First-principles data

Y2Ni15Zn2 in R-3m by r2SCAN meta-GGA → local magnetic moment on Y -0.07 μ_B
Ti-Fe-Al compound Ti2FeAl in No. 123 by r2SCAN meta-GGA → distance between the nearest titanium and iron atoms 2.60 Å, distance between the nearest titanium and aluminum atoms 2.77 Å
γ-silicon nitride in No. 227, titanium incorporated on the silicon sublattice (TiSi), lattice site 8a (0.12 0.12 0.12), growth environment most favourable for its incorporation by r2SCAN with HSE06 band edges → E_form (EF at midgap) 1.95 eV
Au2Ag3In in P-6m2 by SevenNet-l3i5 (machine-learned potential) → enthalpy of formation -0.01 eV per atom
Rb2FeTe3O12 in R-3m by r2SCAN meta-GGA → distance between the nearest tellurium and oxygen atoms 1.88 Å, distance between the nearest iron and oxygen atoms 1.91 Å, distance between the nearest rubidium and oxygen atoms 3.04 Å
Pnma Co2Si(100) on a Cmc21 K2S3(010) substrate, fit 2 by r2SCAN+rVV10 → shortest film–substrate distance 2.11 Å, interface dipole 0.307 eV
La2SnN in Cccm by r2SCAN+rVV10 → volume-normalised absorption cross-section of a small spherical particle in water over 400–700 nm 19 μm²/μm³, volume-normalised absorption cross-section of a small spherical particle in water over 700–1350 nm 10 μm²/μm³
Ba-Zn-In-Sn compound BaZnIn2Sn in No. 44 by r2SCAN meta-GGA → stiffness coefficient c44 27.7 GPa, stiffness coefficient c55 25.0 GPa, stiffness coefficient c66 27.5 GPa
Mn-Rh-Zn compound Mn2RhZn in No. 216 by r2SCAN meta-GGA → number of 3d electrons per manganese atom in filled states 5.6, band center ε_3d − EF of occupied Mn states -3.20 eV, number of 4d electrons per rhodium atom in filled states 8.7, band center ε_4d − EF of occupied Rh states -2.54 eV, number of 3d electrons per zinc atom in filled states 10, band center ε_3d − EF of occupied Zn states -7.30 eV
aluminum tin fluoride AlSnF5 in No. 71 by r2SCAN meta-GGA → number of 2p electrons per fluorine atom in filled states 5.7, mean energy of the filled fluorine 2p states measured from the valence band edge -4.14 eV
Sc-Ti-Fe compound ScTiFe2 in No. 123 by r2SCAN meta-GGA → Curie temp. 1190 K, MFA critical temperature Tc 1630 K, Curie–Weiss temperature 1630 K
Ca5Ge3O11 in P-1, interstitial Ge, in the growth that favours it most by r2SCAN with HSE06 band edges (remark: further charges may be stable) → formation energy (charge +4, Fermi level at VBM) -5.98 eV, formation energy (charge +3, Fermi level at VBM) -3.95 eV, formation energy (charge +2, Fermi level at VBM) -2.56 eV, formation energy (charge +1, Fermi level at VBM) 1.12 eV, formation energy (charge 0, Fermi level at VBM) 3.72 eV
C6H18Cr2N12 in No. 148, -0.8% strain applied along the [1-100] axis by PBEsol+DMFT → maximum PM-phase persistent d-shell moment 3.101 μ_B, instantaneous d-shell moment (maximum over sites) 3.257 μ_B
niobium oxide Nb4O5 in No. 65 by r2SCAN meta-GGA → weighted surface energy of the Wulff shape 1.162 J/m^2, fraction of the Wulff shape covered by the predominant {hkl} family 53 %, flatness of the Wulff construction 2.07, elongation of the Wulff shape 1.19, equilibrium morphology sphericity 0.79, formation energy E_f of 5 nm NPs -2.255 eV per atom
Hg3Zn3Se2S2Te2 in No. 8 by optB88-vdW → mixing enthalpy with respect to Cm Hg3Zn3Se4Te2 and Cm Hg3Zn3S4Te2 -7.038 meV per atom
Ba2Ag5BiS6 in C2/m by GGA-PBEsol → enthalpy of formation -0.76 eV per atom